Simulation summary

Compound; Space group; Theory; Interband ε2 (0.5 eV); Interband ε2 (0.75 eV); Interband ε2 (1 eV); Interband ε2 (1.25 eV); Interband ε2 (1.5 eV); Interband ε2 (2 eV)
Cu₃Te₄; C2/m, #12; DFT (r2SCAN); 113; 65; 39; 23; 16; 6.8
B₂NbNi₂Ta; Amm2, #38; DFT (r2SCAN); 37; 37; 35; 35; 31; 25